AmOF in R-3m by DFT-r2SCAN → principal component of the electric field gradient at the oxygen site -0.43 ×10²¹ V/m², asymmetry parameter η of the O EFG tensor 0.00, absolute value of eQV_zz/h at the oxygen nucleus 0.264 MHz, O NQR frequency ν_NQR (highest line) 0.079 MHz, principal component of the electric field gradient at the fluorine site 1.26 ×10²¹ V/m², asymmetry parameter η of the F EFG tensor 0.00
YCoGe in P4/nmm by DFT-r2SCAN → Fermi-level density of states 0.32 per eV per atom
AgNpTiO6 in P-31c by DFT-r2SCAN → Ti 3d orbital occupancy per atom 1.9, titanium 3d band centre (filled states only, valence band top at zero) -3.76 eV, O 2p orbital occupancy per atom 4.6, oxygen 2p band centre (filled states only, valence band top at zero) -3.29 eV
Cd2ZnO3 in Imm2, Cr_Zn, in the growth that favours it most by r²SCAN with HSE06 band edges (remark: further charges may be stable; Its formation energy is below zero at every Fermi level, so either the crystal takes up this defect in bulk, or a competing phase that would limit it isn't listed) → formation energy with the Fermi level at midgap -1.40 eV
ZrPtGe in Pnma by DFT-r2SCAN → Ge 4p orbital occupancy per atom 3.1, Ge 4p-band center vs. EF (occupied states) -3.99 eV
La2NiZn7 in P-4m2 by DFT-r2SCAN → maximum ρλ over the transport axes 21.6 ×10⁻¹⁶ Ω m²
Mg4CuGa(101) surface in I422, Mg termination above Ga and, on the other side, Mg termination above Cu by DFT-r2SCAN → averaged surface energy E_surf 0.89 J/m^2, mean tensile surface stress τ (in-plane average) 1.1 N/m
SnHCl3 in P21/c by r²SCAN+rVV10 → mean Bader effective charge QB of Sn 1.34 e, mean Bader effective charge QB of H 0.37 e, mean Bader effective charge QB of Cl -0.57 e
Mg2InVN4 in Pmn21 by DFT-r2SCAN → high-frequency dielectric constant ε∞ 5.81, ionic dielectric constant ε_ion 6.02, index of refraction (n) 2.41, birefringence 0.272, reflectance R (hν < Eg) 0.171, electronic polarizability 15.1 Å³ per formula unit
Fm-3m NaF(100) on Pbcn AlTaO4(010) by r²SCAN+rVV10 → interface separation energy 1.11 J/m^2, smallest cross-interface atomic separation 1.90 Å, interfacial dipole energy -2.62 eV
tetragonal HfO2(100) on top of AlN(11-20) by r²SCAN+rVV10 with HSE06 band edges → valence band lineup (HfO2 measured from AlN) -1.63 eV, conduction band lineup (HfO2 measured from AlN) -0.97 eV
KLiO in Cmce by DFT-HSE06 → high-frequency dielectric constant ε∞ 2.73, index of refraction (n) 1.65, birefringence 0.093, reflectance R (hν < Eg) 0.060, electronic polarizability 3.80 Å³ per formula unit